First-principles data

Calculations on La2GeBr2 [P-3m1] with r2SCAN+rVV10 shifted to the HSE06 gap yield a calculated excess of the optical onset over the energy gap of 0.13 eV, an E_onset (direct absorption, α = 10/μm) of 0.93 eV, an absorption coefficient at 589 nm from direct transitions of 23 per μm and an ideal solar cell efficiency for a 0.5 μm thick absorber with direct absorption only of 19.8 %.
Calculations on monoclinic AsAu2SbTe2 [Cc, No. 9] (temperature: 600, bands: hse06, carriers: electrons, doping: 19) with phonons at Γ and the response to a field (r2SCAN+rVV10) yield a static relative permittivity supplied to AMSET of 38.6 and an effective PO phonon energy ħω_PO of 13 meV.
With r²SCAN, we obtain for Ti6MnCu [I4/mmm] a magnetic moment per atom of 0.0 μ_B/atom.
With r2SCAN+U, we obtain for orthorhombic FeNbO8Sr4 [Cmmm, No. 65] an n-type DOS effective mass of 3.9 m_e, an effective density of states for electrons at T = 300 K of 1.9e+20 per cm³, a gap to the next-higher conduction band in the same spin channel of 0.38 eV, a hole eff. mass of 11 m_e, a m_h* (DOS) of 8.9 m_e and a N_V (300 K) of 6.7e+20 per cm³.
Calculations on orthorhombic La3P2Rh7 [Cmmm, No. 65] with r²SCAN yield a 400–700 nm absorption cross section per volume of a sphere in water in the small-particle limit of 15 μm²/μm³ and a 700–1350 nm absorption cross section per volume of a sphere in water in the small-particle limit of 4.1 μm²/μm³.
With r2SCAN+U, we obtain for trigonal AsIrMnO6 [P-31c, No. 163] a ρλ figure of merit along the worst transport axis of 217 ×10⁻¹⁶ Ω m² and a spin polarisation of the current of 100 %.
Calculations on the (102) surface of CsI4 [P21/c] (ending in I over CsI, from the bulk band edges) with r2SCAN+rVV10 yield a valence band maximum below the vacuum level of 5.9 eV.
With r²SCAN, we obtain for rhombohedral CoFeLa6Mg2 [R3m, No. 160] an interband imaginary permittivity ε″ at 0.5 eV of 76, an interband imaginary permittivity ε″ at 0.75 eV of 48, an interband imaginary permittivity ε″ at 1 eV of 36, an interband imaginary permittivity ε″ at 1.25 eV of 23, an interband imaginary permittivity ε″ at 1.5 eV of 17 and an interband imaginary permittivity ε″ at 2 eV of 16.
Calculations on monoclinic Co3Cu2Mn3O16 [Cm, No. 8] with r2SCAN+U yield a formation energy from the elements of -1.0 eV atom⁻¹.
With r²SCAN, we obtain for orthorhombic AlGa2N3 [Imm2, No. 44] (300 K) a κ_ph ∥ a of 150 W/(m K), a lattice thermal conductivity along [010] of 110 W/(m K) and a κ_L,c of 120 W/(m K).
Calculations on tetragonal AlCaGe2Pd [I-4m2, No. 119] with r²SCAN yield an electric field gradient V_zz at Ca of 0.06 ×10²¹ V/m², an electric field gradient asymmetry η at the calcium nucleus of 0.00, an unsigned quadrupole coupling constant (QCC) of Ca of 0.054 MHz, a highest ν_NQR(Ca) of 0.012 MHz, an electric field gradient V_zz at Pd of -2.15 ×10²¹ V/m² and an electric field gradient asymmetry η at the palladium nucleus of 0.00.
With HSE06, we obtain for Al on C's site next to Be on C's site in C [Fd-3m] a (0/+) thermodynamic transition level above the valence band edge of 0.56 eV, a (0/+) thermodynamic transition level below the conduction band edge of 4.75 eV, a (−/0) thermodynamic transition level above the valence band edge of 1.25 eV and a (−/0) thermodynamic transition level below the conduction band edge of 4.05 eV.
Calculations on the (110) surface of W5Ag2 [C2/m] (8.7 Å film) with HSE06 (remark: doubtful: it includes the strain energy of another functional's geometry) yield a surface energy γ of 2.9 J/m².
With r²SCAN, we obtain for CaLa2Ir2 [P4/mbm] an unsigned quadrupole coupling constant (QCC) of La of 35.5 MHz and a highest ν_NQR(La) of 7.21 MHz.
With r2SCAN+rVV10, we obtain for hexagonal BiLaLi [P6_3/mmc, No. 194] a Bi 6p orbital occupancy per atom of 3.9 and a normalized first moment of the occupied Bi 6p projected density of states about E_F of -2.82 eV.
With r²SCAN, we obtain for hexagonal ordered Hf0.5Zr0.5 [P-6m2, No. 187] a real part ε_1 of the complex permittivity for 633 nm light of 1.5 and an absorptive part ε_2 of the complex permittivity for 633 nm light of 33.
Calculations on orthorhombic AsSc3 [Pnma, No. 62] with r²SCAN yield a formation energy from the elements of -0.8 eV atom⁻¹.
Calculations on Pb3SnSe3Te [R3m] (-3% biaxial strain in the (0001) plane) with r²SCAN (remark: doubtful: the cell's symmetry or starting geometry may have kept it from a lower structure) yield a calculated VBM–CBM gap of 0.0 eV.
Calculations on Co_Mg in rhombohedral CdMgSeTe [R3m, No. 160] with r2SCAN+rVV10 with HSE06 band edges yield a (−/0) thermodynamic transition level above the valence band edge of 1.45 eV and a (−/0) thermodynamic transition level below the conduction band edge of 0.38 eV.
With r2SCAN+rVV10, we obtain for Rb2In2As3 [C2/m] a g(E_F) of 0.091 per eV per atom.
Calculations on tetragonal Ag2InMg [P4/mmm, No. 123] with r²SCAN yield a L* of 88, a CIELAB a* (+ red, − green) of 1, a CIELAB b* of -4 and a chroma in the CIE L*a*b* colour space of 4.
Calculations on D019 MoCo3 [P63/mmc] with r²SCAN yield a mean phonon frequency ⟨ω⟩ for Mo atoms of 184 1/cm and a mean phonon frequency ⟨ω⟩ for Co atoms of 218 1/cm.
Calculations on monoclinic CrCuP2Te6 [C2, No. 5] with HSE06 yield a calculated minimum direct band gap of 0.95 eV.
With r²SCAN, we obtain for monoclinic Ba6Ga4La2O15 [Cc, No. 9] a calculated VBM–CBM gap of 4.3 eV.
With r2SCAN+U, we obtain for orthorhombic LiMo2O4 [Imma, No. 74] a bulk modulus B of 91 GPa.
Calculations on rhombohedral Ba3FeO4 [R-3c, No. 167] with r2SCAN+U yield a Pugh's ratio B/G of 2.20, a longitudinal wave velocity of 4.58 km/s, a transverse speed of sound of 2.43 km/s, a v_m of 2.72 km/s, a Debye temperature θ_D of 304 K and a minimum phonon thermal conductivity of 0.74 W/(m K).
With r2SCAN+rVV10, we obtain for monoclinic InTe2Y [P2/m, No. 10] a bulk modulus B of 30 GPa.
With r2SCAN+rVV10, we obtain for K4YNp3Se8 [R-3m] a convex hull distance ΔE_hull of 0.0 meV per atom, a cohesion energy of 4.65 eV atom⁻¹, a ρ of 5.51 g/cm³ and a formation energy with SOC of -1.830 eV atom⁻¹.
With r²SCAN, we obtain for the (010) surface of orthorhombic Hf6In5Sb [Cmmm, No. 65] (19.8 Å thick film) a surface energy γ of 1.3 J/m².
With r²SCAN, we obtain for Sc2HfTaN4 [P2/m] a total DOS at the Fermi energy calculated with SOC of 0.30 per eV per atom and an E_coh with spin-orbit coupling of 6.99 eV atom⁻¹.
Calculations on In2GaAl2Sb5 [I-4m2] with r²SCAN yield an average volume per atom of 32 Å³ per atom.
With r²SCAN, we obtain for rhombohedral BiCe3Na4S8 [R-3m, No. 166] an energy offset ΔE to the next same-spin valence band of 0.00 eV and an energy offset to the valence-band maximum of the other spin channel of 0.04 eV.